DFT results

Task: estimate the r²SCAN result for tetragonal yttrium rhodium phosphide YRh₄P₂ (space group P4₂/mnm).
Answer: distance to the convex hull 58 meV atom⁻¹, energy of cohesion 5.65 eV atom⁻¹, total density of states (TDOS) at E_F 0.60 per eV per atom, band value of the electronic specific heat coefficient 9.87 mJ/(mol K²) and ρ 8.90 g/cm^3

Q: What does r²SCAN give for BaPt4Ga6 (space group P-6m2)?
A: The distance to the convex hull is 24 meV atom⁻¹, the energy of cohesion is 4.54 eV atom⁻¹, the total density of states (TDOS) at E_F is 0.37 per eV per atom, the band value of the electronic specific heat coefficient is 9.6 mJ/(mol K²), the ρ is 11.33 g/cm^3 and the formation energy per atom including spin-orbit coupling is -0.721 eV atom⁻¹.

Q: What does r²SCAN give for monoclinic intermetallic CaMg₃Sn₂ (space group C2/m)?
A: The distance to the convex hull is 89 meV atom⁻¹, the energy of cohesion is 2.66 eV atom⁻¹, the total density of states (TDOS) at E_F is 0.27 per eV per atom, the band value of the electronic specific heat coefficient is 3.78 mJ/(mol K²), the ρ is 3.71 g/cm^3 and the formation energy per atom including spin-orbit coupling is -0.368 eV atom⁻¹.

Q: What does r²SCAN give for Cr2RuPt9 (space group P4/mmm)?
A: The distance to the convex hull is 35 meV atom⁻¹, the energy of cohesion is 5.57 eV atom⁻¹, the total density of states (TDOS) at E_F is 1.23 per eV per atom, the band value of the electronic specific heat coefficient is 34.9 mJ/(mol K²), the ρ is 18.16 g/cm^3 and the formation energy per atom including spin-orbit coupling is -0.192 eV atom⁻¹.

Task: estimate the r²SCAN result for orthorhombic intermetallic AgGa (space group Pnma).
Answer: distance to the convex hull 27 meV atom⁻¹, energy of cohesion 2.84 eV atom⁻¹, total density of states (TDOS) at E_F 0.23 per eV per atom, band value of the electronic specific heat coefficient 1.08 mJ/(mol K²) and ρ 8.45 g/cm^3

Task: estimate the r²SCAN result for tetragonal intermetallic NbFeIrPt (space group I-4m2).
Answer: distance to the convex hull 9 meV atom⁻¹, energy of cohesion 6.51 eV atom⁻¹, total density of states (TDOS) at E_F 0.51 per eV per atom, band value of the electronic specific heat coefficient 4.84 mJ/(mol K²), ρ 15.07 g/cm^3 and formation energy per atom including spin-orbit coupling -0.529 eV atom⁻¹

Q: What does r²SCAN give for PdAgZn4 (space group C2/m)?
A: The distance to the convex hull is 45 meV atom⁻¹, the energy of cohesion is 2.36 eV atom⁻¹, the total density of states (TDOS) at E_F is 0.24 per eV per atom, the band value of the electronic specific heat coefficient is 3.30 mJ/(mol K²) and the ρ is 9.10 g/cm^3.

Q: What does r2SCAN+rVV10 give for monoclinic thallium silver lead bromide Tl₂AgPbBr₆ (space group P2₁/c)?
A: The distance to the convex hull is 41 meV atom⁻¹, the energy of cohesion is 2.77 eV atom⁻¹, the total density of states (TDOS) at E_F is 0.24 per eV per atom, the band value of the electronic specific heat coefficient is 5.6 mJ/(mol K²), the ρ is 6.35 g/cm^3 and the formation energy per atom including spin-orbit coupling is -0.725 eV atom⁻¹.